{"formula": "La8SbP3Te4", "sg": "R-3m", "xc": "r2SCAN+rVV10", "small-sphere absorption in water over the 400–700 nm range [μm²/μm³]": 8.0, "small-sphere absorption in water over the 700–1350 nm range [μm²/μm³]": 16}
{"formula": "IrIn6Bi2", "sg": "Amm2", "xc": "r2SCAN+rVV10", "small-sphere absorption in water over the 400–700 nm range [μm²/μm³]": 11, "small-sphere absorption in water over the 700–1350 nm range [μm²/μm³]": 3.0}
{"formula": "LuPb2", "sg": "I4/mmm", "xc": "DFT-r2SCAN", "small-sphere absorption in water over the 400–700 nm range [μm²/μm³]": 16, "small-sphere absorption in water over the 700–1350 nm range [μm²/μm³]": 3.6}
{"formula": "La4SiPTe2", "sg": "P2/m", "xc": "r2SCAN+rVV10", "small-sphere absorption in water over the 400–700 nm range [μm²/μm³]": 11, "small-sphere absorption in water over the 700–1350 nm range [μm²/μm³]": 6.4}
{"formula": "Hf6IrSb2", "sg": "P-62m", "xc": "DFT-r2SCAN", "small-sphere absorption in water over the 400–700 nm range [μm²/μm³]": 14, "small-sphere absorption in water over the 700–1350 nm range [μm²/μm³]": 4.5}
{"formula": "EuPd2Cu3", "sg": "P6/mmm", "xc": "DFT-r2SCAN", "small-sphere absorption in water over the 400–700 nm range [μm²/μm³]": 20, "small-sphere absorption in water over the 700–1350 nm range [μm²/μm³]": 5.9}
{"formula": "FeNi4Cu", "sg": "Pmmm", "xc": "DFT-r2SCAN", "small-sphere absorption in water over the 400–700 nm range [μm²/μm³]": 14, "small-sphere absorption in water over the 700–1350 nm range [μm²/μm³]": 4.1}
{"formula": "Cr6RuSi", "sg": "Pm-3", "xc": "DFT-r2SCAN", "small-sphere absorption in water over the 400–700 nm range [μm²/μm³]": 8.7, "small-sphere absorption in water over the 700–1350 nm range [μm²/μm³]": 2.8}